DFT results

Task: estimate the r2SCAN+rVV10 result for CaYbInSe4 [Pnma].
Answer: volume of the unit cell (28 atoms) 806.7 Å³

Task: estimate the r2SCAN result for Be2NiO3 [P-4m2].
Answer: conventional cell volume (Z = 2) 93.00 Å³ and volume per atom 7.750 Å³

Q: What does rev-vdW-DF2 give for TaPt3Se6Te2 [P3m1]?
A: The unit cell volume (12 atoms) is 272.1 Å³.

Q: What does HSE06 give for ScPt6Ag [P4/mmm]?
A: The unit cell volume (Z = 1) is 124.9 Å³.

Task: estimate the r2SCAN result for dinickel phosphide [I4/mcm].
Answer: cell volume 138.2 Å³ and number of formula units Z 4

Q: What does PBEsol give for Na2CuSbS4 [Pmm2] (remark: doubtful: it relaxed to a cell whose proportions differ from the given one's by over 8%)?
A: The unit cell volume (8 atoms) is 197.9 Å³ and the volume per atom is 24.74 Å³.

Task: estimate the r2SCAN+U+rVV10 result for BiCuNi2O6 [Ibca].
Answer: unit cell volume (Z = 8) 883.2 Å³

Q: What does r2SCAN give for Ca8Zr3RuO16 [C2/m]?
A: The unit-cell volume (Z = 2) is 727.4 Å³.

Task: estimate the PBEsol result for A15 Mo3Ga.
Answer: unit cell volume (8 atoms) 118.5 Å³

Q: What does PET-MAD-S 1.6+D3(BJ) (machine-learned potential) give for Sc2GaN3 [Immm]?
A: The cell volume is 127.5 Å³ and the number of formula units Z is 2.

Task: estimate the r2SCAN+rVV10 result for Cs2KAcI6 [R3].
Answer: unit cell volume (hexagonal axes) 1566 Å³, number of formula units Z 3 and volume per atom 52.20 Å³

Task: estimate the MACE-MPA-0 (machine-learned potential) result for SnSSe [Cm].
Answer: cell volume (24 atoms) 621.8 Å³